When monoclinic BaPt2Si2 [C2/c] is calculated with DFT (r2SCAN), the optical reflectivity R at 450 nm is 41 %, the optical reflectivity R at 550 nm is 44 %, the optical reflectivity R at 633 nm is 47 % and the optical reflectivity R at 650 nm is 47 %. We ran DFT (r2SCAN) on monoclinic Ag4Al3 [Cm] and found that its optical reflectivity R at 450 nm is 72 %, its optical reflectivity R at 550 nm is 74 %, its optical reflectivity R at 633 nm is 77 % and its optical reflectivity R at 650 nm is 77 %. We ran DFT (r2SCAN) on cubic PrTi2Al20 [Fd-3m] and found that its optical reflectivity R at 450 nm is 66 %, its optical reflectivity R at 550 nm is 70 %, its optical reflectivity R at 633 nm is 72 % and its optical reflectivity R at 650 nm is 73 %. We ran DFT (r2SCAN) on La3Pt2Zn2Si4 [Immm] and found that its optical reflectivity R at 450 nm is 48 %, its optical reflectivity R at 550 nm is 49 %, its optical reflectivity R at 633 nm is 45 % and its optical reflectivity R at 650 nm is 44 %. We ran DFT (r2SCAN) on hexagonal Zr4InSnC2 [P-6m2] and found that its optical reflectivity R at 450 nm is 46 %, its optical reflectivity R at 550 nm is 49 %, its optical reflectivity R at 633 nm is 50 % and its optical reflectivity R at 650 nm is 50 %. We ran DFT (r2SCAN) on monoclinic La3Mg2Ge4 [C2/m] and found that its optical reflectivity R at 450 nm is 52 %, its optical reflectivity R at 550 nm is 49 %, its optical reflectivity R at 633 nm is 49 % and its optical reflectivity R at 650 nm is 48 %. We ran DFT (r2SCAN) on tetragonal La2Cu4ZnGe3 [P-4m2] and found that its optical reflectivity R at 450 nm is 46 %, its optical reflectivity R at 550 nm is 45 %, its optical reflectivity R at 633 nm is 49 % and its optical reflectivity R at 650 nm is 50 %. When BaPd3Rh4O12 [Im-3] is calculated with DFT (r2SCAN), the optical reflectivity R at 450 nm is 39 %, the optical reflectivity R at 550 nm is 33 %, the optical reflectivity R at 633 nm is 31 % and the optical reflectivity R at 650 nm is 31 %. When Zr2Fe3Ni [P63/mmc] is calculated with DFT (r2SCAN), the optical reflectivity R at 450 nm is 60 %, the optical reflectivity R at 550 nm is 60 %, the optical reflectivity R at 633 nm is 62 % and the optical reflectivity R at 650 nm is 62 %. We ran DFT (r2SCAN) on trigonal AgAuNb2S4 [P-3m1] and found that its optical reflectivity R at 450 nm is 30 %, its optical reflectivity R at 550 nm is 36 %, its optical reflectivity R at 633 nm is 42 % and its optical reflectivity R at 650 nm is 43 %. We ran DFT (r2SCAN) on TiTaMn2 [P4/mmm] and found that its optical reflectivity R at 450 nm is 58 %, its optical reflectivity R at 550 nm is 56 %, its optical reflectivity R at 633 nm is 53 % and its optical reflectivity R at 650 nm is 52 %. When monoclinic VAs2 [C2/m] is calculated with DFT (r2SCAN), the optical reflectivity R at 450 nm is 54 %, the optical reflectivity R at 550 nm is 52 %, the optical reflectivity R at 633 nm is 51 % and the optical reflectivity R at 650 nm is 51 %. When orthorhombic Ni3Ge2 [Pmma] is calculated with DFT (r2SCAN), the optical reflectivity R at 450 nm is 41 %, the optical reflectivity R at 550 nm is 52 %, the optical reflectivity R at 633 nm is 58 % and the optical reflectivity R at 650 nm is 59 %. When tetragonal Mg6Rh2Pt [P42/mnm] is calculated with DFT (r2SCAN), the optical reflectivity R at 450 nm is 51 %, the optical reflectivity R at 550 nm is 53 %, the optical reflectivity R at 633 nm is 57 % and the optical reflectivity R at 650 nm is 58 %. When one-dimensional long-period superstructure PdCu3 [P4/mmm] is calculated with DFT (r2SCAN), the optical reflectivity R at 450 nm is 56 %, the optical reflectivity R at 550 nm is 62 %, the optical reflectivity R at 633 nm is 66 % and the optical reflectivity R at 650 nm is 66 %. When La2CuN [Cmcm] is calculated with DFT (r2SCAN), the optical reflectivity R at 450 nm is 35 %, the optical reflectivity R at 550 nm is 39 %, the optical reflectivity R at 633 nm is 51 % and the optical reflectivity R at 650 nm is 52 %. When tetragonal Hf2MoCo [P4/mmm] is calculated with DFT (r2SCAN), the optical reflectivity R at 450 nm is 50 %, the optical reflectivity R at 550 nm is 49 %, the optical reflectivity R at 633 nm is 49 % and the optical reflectivity R at 650 nm is 50 %. When cubic Ag4InBi [F-43m] is calculated with DFT (r2SCAN), the optical reflectivity R at 450 nm is 68 %, the optical reflectivity R at 550 nm is 63 %, the optical reflectivity R at 633 nm is 61 % and the optical reflectivity R at 650 nm is 61 %. We ran DFT (r2SCAN) on hexagonal La3Ir2CuIn3 [P-62m] and found that its optical reflectivity R at 450 nm is 53 %, its optical reflectivity R at 550 nm is 52 %, its optical reflectivity R at 633 nm is 59 % and its optical reflectivity R at 650 nm is 60 %. We ran DFT (r2SCAN) on tetragonal RhPt6Au [P4/mmm] and found that its optical reflectivity R at 450 nm is 69 %, its optical reflectivity R at 550 nm is 73 %, its optical reflectivity R at 633 nm is 75 % and its optical reflectivity R at 650 nm is 75 %. We ran DFT (r2SCAN) on hexagonal SrSn2 [P63mc] and found that its optical reflectivity R at 450 nm is 58 %, its optical reflectivity R at 550 nm is 49 %, its optical reflectivity R at 633 nm is 48 % and its optical reflectivity R at 650 nm is 48 %. When tetragonal SrCa2GeN [P4/mmm] is calculated with DFT (r2SCAN), the optical reflectivity R at 450 nm is 26 %, the optical reflectivity R at 550 nm is 18 %, the optical reflectivity R at 633 nm is 14 % and the optical reflectivity R at 650 nm is 19 %. We ran DFT (r2SCAN) on monoclinic BaPt2SnSb [P21/m] and found that its optical reflectivity R at 450 nm is 40 %, its optical reflectivity R at 550 nm is 51 %, its optical reflectivity R at 633 nm is 62 % and its optical reflectivity R at 650 nm is 62 %. When monoclinic Y4GeSbSe2 [P2/m] is calculated with r²SCAN+rVV10, the optical reflectivity R at 450 nm is 33 %, the optical reflectivity R at 550 nm is 33 %, the optical reflectivity R at 633 nm is 35 % and the optical reflectivity R at 650 nm is 35 %. We ran DFT (r2SCAN) on rhombohedral Sc4Ir2Ag [R-3m] and found that its optical reflectivity R at 450 nm is 39 %, its optical reflectivity R at 550 nm is 45 %, its optical reflectivity R at 633 nm is 50 % and its optical reflectivity R at 650 nm is 50 %. We ran DFT (r2SCAN) on orthorhombic HfTa2Mo [Immm] and found that its optical reflectivity R at 450 nm is 48 %, its optical reflectivity R at 550 nm is 50 %, its optical reflectivity R at 633 nm is 53 % and its optical reflectivity R at 650 nm is 54 %. We ran DFT (r2SCAN) on rhombohedral LaMg2Pd4Al [R-3m] and found that its optical reflectivity R at 450 nm is 52 %, its optical reflectivity R at 550 nm is 58 %, its optical reflectivity R at 633 nm is 68 % and its optical reflectivity R at 650 nm is 69 %. When tetragonal Ca2PdPt3Ge4 [P-4m2] is calculated with DFT (r2SCAN), the optical reflectivity R at 450 nm is 45 %, the optical reflectivity R at 550 nm is 64 %, the optical reflectivity R at 633 nm is 69 % and the optical reflectivity R at 650 nm is 70 %. We ran DFT (r2SCAN) on orthorhombic SrZnIn4 [Cmcm] and found that its optical reflectivity R at 450 nm is 72 %, its optical reflectivity R at 550 nm is 73 %, its optical reflectivity R at 633 nm is 75 % and its optical reflectivity R at 650 nm is 75 %. When tetragonal SrPt2Zn2 [P4/nmm] is calculated with DFT (r2SCAN), the optical reflectivity R at 450 nm is 53 %, the optical reflectivity R at 550 nm is 61 %, the optical reflectivity R at 633 nm is 63 % and the optical reflectivity R at 650 nm is 62 %. When monoclinic Ba2Pd6SnSb [C2/m] is calculated with DFT (r2SCAN), the optical reflectivity R at 450 nm is 54 %, the optical reflectivity R at 550 nm is 49 %, the optical reflectivity R at 633 nm is 51 % and the optical reflectivity R at 650 nm is 51 %. When LaRu3Si7 [R-3c] is calculated with DFT (r2SCAN), the optical reflectivity R at 450 nm is 47 %, the optical reflectivity R at 550 nm is 45 %, the optical reflectivity R at 633 nm is 44 % and the optical reflectivity R at 650 nm is 43 %.